## La5P4F (I4)
r2SCAN+rVV10 results
mean La Bader volume: 23.3 Å^3
mean P Bader volume: 32.1 Å^3
mean F Bader volume: 16.9 Å^3